Calculated properties

Rh₃LaAs (I4mm) was studied in DFT-r2SCAN, where its mean interband ε2 from 800 to 2500 nm equals 43. Within DFT-r2SCAN, VAu (Pm-3m) is found to have a mean Fermi velocity of 4.629 10⁵ m/s, a spin polarisation near the Fermi level of 37.79 %, a shear modulus (Hill average) of 51.21 GPa, a Young's modulus (Hill average) of 137.7 GPa, a largest spin moment on one atom of 2.281 μB and a Poisson's ratio (Hill average) of 0.344. Within DFT-r2SCAN, AgPd₆Mg₂ (P4₂/mnm) is found to have a field gradient Vzz (Mg) of -0.27 ×10²¹ V/m², a field gradient's asymmetry (Mg) of 0.70, a quadrupole coupling size (Mg) of 1.28 MHz, a highest NQR line (Mg) of 0.357 MHz, a field gradient Vzz (Ag) of -5.04 ×10²¹ V/m² and a field gradient's asymmetry (Ag) of 0.14. Within DFT-r2SCAN, monoclinic zinc tungstate is found to have a vibrational free energy (50 K) of 70 meV/atom, a vibrational free energy (100 K) of 69 meV/atom, a vibrational free energy (200 K) of 59 meV/atom, a vibrational free energy (298 K) of 43 meV/atom, a vibrational free energy (600 K) of -43 meV/atom and a vibrational free energy (1000 K) of -212 meV/atom. Sn₅Rh₃Sr₂ (Ibam) was studied in DFT-r2SCAN, where its states at the Fermi level equals 0.59 per eV per atom. Hg₂BiCsS₄ (I222) was studied in r2SCAN+rVV10, where its distance to the next valence band equals 0.72 eV. GaAu₂NiO₆ (C2/c) was studied in r2SCAN+U, where its quadrupole coupling size (Ga) equals 32.6 MHz and its highest NQR line (Ga) equals 17.1 MHz. ordered LaAl₀.₅In₀.₅O₃ (R3̄) was studied in SCAN+rVV10 (remark: doubtful), where its hole mass (harmonic mean over directions) equals 1.533 m_e. CoRuAs (F-43m) was studied in DFT-r2SCAN, where its volume equals 14 Å³/atom. AgBS2 (P21) was studied in DFT-r2SCAN (remark: signs depend on the cell's orientation), where its ions' part of the Pockels coefficient (r43) equals -0.96 pm/V, its ions' part of the Pockels coefficient (r32) equals -1.40 pm/V, its ions' part of the Pockels coefficient (r22) equals 0.37 pm/V, its ions' part of the Pockels coefficient (r12) equals 2.45 pm/V, its ions' part of the Pockels coefficient (r63) equals 1.52 pm/V and its ions' part of the Pockels coefficient (r61) equals 1.70 pm/V. Mn₂CeGe₄O₁₂ (P4/nbm) was studied in r2SCAN+U, where its electrons per atom (filled shells, Ce 5d) equals 1.4, its band centre from the valence band top (filled shells, Ce 5d) equals -4.63 eV, its electrons per atom (filled shells, Ce 4f) equals 0.8, its band centre from the valence band top (filled shells, Ce 4f) equals -2.89 eV, its electrons per atom (filled shells, Mn 3d) equals 5.1 and its band centre from the valence band top (filled shells, Mn 3d) equals -2.50 eV. Within DFT-HSE06, 1T-tantalum(IV) sulfide (P3̄m1) is found to have a calculated band gap of 0.0 eV. Within r2SCAN+rVV10, Rh₃CoTe₄Br₄ (R3m) (remark: doubtful) is found to have a hole mass (harmonic mean over directions) of 1.780 m_e. Within r2SCAN+rVV10, Rb₂P₃ (Fmmm) is found to have a mean Bader basin volume (Rb) of 29.4 Å³ and a mean Bader basin volume (P) of 31.9 Å³. Within r2SCAN with HSE06 band edges, an interstitial hydrogen atom in NbLaNaKO₅ (P4/nmm) (Δμ at the growth limit of lowest defect ΔHf) is found to have a formation energy with Fermi level in mid gap of 0.60 eV. Within SevenNet-0 (machine-learned potential), Ni₂Rh₄Sc₂BC (P4/mmm) (1/1 SL) is found to have a shear modulus (Hill average) of 36.01 GPa, a Young's modulus (Hill average) of 101.4 GPa, an elastic constant C11 of 287.1 GPa, an elastic constant C12 of 114.7 GPa, an elastic constant C13 of 134.4 GPa and an elastic constant C33 of 323.5 GPa. In₃PtIrY₃ (P6̄) was studied in DFT-r2SCAN, where its states at the Fermi level per eV per atom of its element (Y 4d) equals 0.59, its states at the Fermi level per eV per atom of its element (Ir 5d) equals 0.33, its states at the Fermi level per eV per atom of its element (Pt 5d) equals 0.19, its states at the Fermi level per eV per atom of its element (In 5s) equals 0.040 and its states at the Fermi level per eV per atom of its element (In 5p) equals 0.51. the Si₀.₄₆₈₇₅Ge₀.₄₆₈₇₅Sn₀.₀₆₂₅/Sn₀.₀₉₃₇₅Ge₀.₉₀₆₂₅ interface, (001) orientation, at the in-plane lattice constant of Ge was studied in HSE06+SOC, where its electron barrier from the first layer into the second equals 0.150 eV, its hole barrier from the first layer into the second equals -0.467 eV, its calculated first layer's gap equals 0.776 eV and its calculated second layer's gap equals 0.459 eV. Within r2SCAN with HSE06 band edges, an interstitial hydrogen atom in scheelite lutetium niobate (I4₁/a) (Δμ at the growth limit of lowest defect ΔHf) is found to have a formation energy with Fermi level at valence band top (charge +1) of -1.76 eV, a formation energy with Fermi level at valence band top (charge 0) of 2.55 eV and a formation energy with Fermi level at valence band top (charge -1) of 6.36 eV. Within r2SCAN+U, BaFe₂Se₄O₁₂ (P2/c) (at T = 600 K) is found to have a lattice thermal conductivity within one 100 nm grain (a) of 0.85 W/(m K), a lattice thermal conductivity within one 100 nm grain (b) of 1.1 W/(m K) and a lattice thermal conductivity within one 100 nm grain (c) of 0.77 W/(m K). AgPt₄Ca₂Si₃ (P4̄m2) was studied in DFT-r2SCAN, where its nearest neighbours (Pt–Si) equals 2.31 Å, its nearest neighbours (Pt–Ag) equals 2.62 Å and its nearest neighbours (Ca–Pt) equals 3.12 Å. NiAs-type niobium monosulfide (P6₃/mmc) was studied in r2SCAN+SOC, where its density of states within about 0.2 eV of the Fermi level equals 0.660 states/eV per atom and its mean Fermi velocity equals 5.419 10⁵ m/s. Within LDA (VWN), GaBNAs (P-6m2) (-1% biaxial strain in the (0001) plane) (remark: doubtful: the gap is so narrow that the bands may be crossed or inverted) is found to have a calculated smallest direct gap of 0.286 eV. Within DFT-r2SCAN, RuScAcO₆ (P312) is found to have a calculated band gap with spin-orbit coupling of 0.00 eV. Valence-band holes in Rb₂Se₂ (P6̄2m) was studied in r2SCAN+SOC (remark: The undoped crystal's own electrons and holes change the coefficient by 10 μV/K or more up to 10¹⁹ per cm³ at 900 K, and the second set's often at heavier doping and lower temperature too. Those values hang on the gap, and on giving electrons and holes the same relaxation time. r2SCAN usually makes a gap too narrow. HSE06 gives these bands a gap of 1.74 eV), where its Seebeck coefficient at 600 K (doping 1e+18 per cm³) equals 743 μV/K, its Seebeck coefficient at 600 K (doping 1e+19 per cm³) equals 545 μV/K, its Seebeck coefficient at 600 K (doping 1e+20 per cm³) equals 349 μV/K and its Seebeck coefficient at 600 K (doping 1e+21 per cm³) equals 170 μV/K. Within DFT-r2SCAN, InZrY₂N (P4/mmm) is found to have a shear modulus of 66.5 GPa, a Young's modulus of 164 GPa, a Poisson ratio of 0.23, a density of 6.31 g/cm³, a hydrostatic bulk modulus of 101 GPa and a universal anisotropy index of 0.12. Within DFT-r2SCAN, GaAgPdSc (F4̄3m) is found to have a reflectance (450 nm) of 35 %, a reflectance (550 nm) of 40 %, a reflectance (633 nm) of 62 % and a reflectance (650 nm) of 65 %. Within r2SCAN+rVV10, GaY₃Se₆ (Cmc2₁) is found to have a formation energy of -1.8 eV/atom. F-43m GaAs(110) on Pn-3m SiC2N4(110) was studied in r2SCAN+rVV10 with HSE06 band edges, where its valence offset (film less substrate) equals 2.76 eV and its conduction offset (film less substrate) equals -1.49 eV. Within DFT-r2SCAN, ordered Ge₀.₅Si₀.₅O₂ (I4̄) is found to have a static dielectric constant of 4. Within DFT-r2SCAN, Zn₃Ag₂Ba (P6/mmm) is found to have a nearest neighbours (Ag–Zn) of 2.77 Å and a nearest neighbours (Ba–Ag) of 3.31 Å. Pnma MoO3(100) on Cmcm Al2TiO5(010) was studied in r2SCAN+rVV10 with HSE06 band edges, where its valence offset (film less substrate) equals -0.53 eV and its conduction offset (film less substrate) equals -2.05 eV.